First-principles data

Na3Sc3UTe8 (R-3m, no. 166); r2SCAN+rVV10; volume of the unit cell (hexagonal axes): 1376 Å³; number of formula units Z: 3
Ca2YN2 (C2/m); r2SCAN; unit-cell volume: 199.8 Å³; number of atoms in the cell: 10
Y3PSb2 (Fmmm, no. 69); MS2; volume of the conventional unit cell: 648.9 Å³; number of formula units Z: 4
K2MgZn2Se4 (C2/m, no. 12); LDA; unit cell volume (18 atoms): 420.4 Å³
NiAg (R-3m, no. 166); TM; unit cell volume (hexagonal axes, Z = 6): 164.9 Å³
Na2IrF6 (disodium hexafluoroiridate) (P-31m, no. 162); PET-OMat-S (machine-learned potential); unit cell volume (9 atoms): 125.9 Å³
RbO4Cl (F-43m); PET-OMat-S (machine-learned potential); volume of the conventional unit cell: 478.1 Å³; number of atoms in the cell: 24
RaPb2F6 (P-3m1); HSE06; unit-cell volume: 170.7 Å³; number of formula units Z: 1
VWO5 (I4mm); PBEsol; conventional cell volume (14 atoms): 231.0 Å³
TiMoCo6 (Pmm2, no. 25); r2SCAN (remark: doubtful); cell volume (8 atoms): 93.81 Å³; volume per atom: 11.73 Å³
CeCd3 (Fm-3m); r2SCAN; unit cell volume (Z = 4): 389.0 Å³
PbOSe (P213); optB88-vdW; unit cell volume: 243.6 Å³; number of atoms in the cell: 12; volume per atom: 20.30 Å³
BaCaP (P4/nmm, no. 129); PET-MAD-S 1.6 (machine-learned potential); unit cell volume: 178.2 Å³; number of formula units Z: 2
Ba2TiSnO6 (Fm-3m); SevenNet-0 (machine-learned potential); unit cell volume (40 atoms): 555.0 Å³; volume per atom: 13.88 Å³
Rb4MgCdO4 (I222, no. 23); r2SCAN; cell volume: 401.2 Å³; number of formula units Z: 2
GeSi5N8 (Pm, no. 6); MACE-MPA-0 (machine-learned potential); volume of the unit cell: 152.7 Å³; number of formula units Z: 1
Ga2B5N6P (R3m, no. 160); MACE-MPA-0 (machine-learned potential); unit cell volume (hexagonal axes, Z = 3): 341.9 Å³; volume per atom: 8.141 Å³
CoCu (Pm-3m); optB86b-vdW; unit cell volume: 22.20 Å³; number of formula units Z: 1; volume per atom: 11.10 Å³
Dy5Pd2Bi (I4/mcm, no. 140); r2SCAN; unit cell volume: 825.9 Å³; number of atoms in the cell: 32
Na4V3MnO8 (P-1, no. 2); PBE+U; unit cell volume: 177.6 Å³; number of formula units Z: 1
La3VO6 (Cmc21); r2SCAN+U+rVV10; unit cell volume (40 atoms): 633.6 Å³; volume per atom: 15.84 Å³
HfNb2WO10 (P4mm, no. 99); HSE06; cell volume: 202.0 Å³; number of formula units Z: 1
SrIr4Bi12 (Im-3, no. 204); r2SCAN+rVV10; unit cell volume: 934.0 Å³; number of atoms in the cell: 34
beta-quartz germanium(IV) oxide; r2SCAN; volume of the unit cell: 147.8 Å³; number of formula units Z: 3
Al3NbO4(PO4)2 (P2/c); r2SCAN; unit cell volume: 498.6 Å³; number of atoms in the cell: 36
CuAl4 (R-3m, no. 166); r2SCAN; unit cell volume (hexagonal axes): 224.0 Å³; number of formula units Z: 3
WMo3 (P2/m, no. 10); SevenNet-l3i5 (machine-learned potential); unit cell volume: 64.05 Å³; number of formula units Z: 1
Sn3N4 (tritin tetranitride) (Pnma, no. 62); HSE06; conventional cell volume (Z = 4): 352.6 Å³; volume per atom: 12.59 Å³
CsHg2Cl5 (P31m, no. 157); r2SCAN+rVV10; unit-cell volume (Z = 1): 243.4 Å³; volume per atom: 30.43 Å³
CoPb2 (I4/mcm); vdW-DF3-opt1; unit-cell volume: 246.1 Å³; number of atoms in the cell: 12; volume per atom: 20.51 Å³
LaHf2Zn3In6 (C2/m, no. 12); PET-MAD-S 1.6 (machine-learned potential); cell volume V: 512.1 Å³; number of atoms in the cell: 24
Sc2Ge3Cl12 (P31m, no. 157); r2SCAN+rVV10; cell volume V: 451.2 Å³; number of formula units Z: 1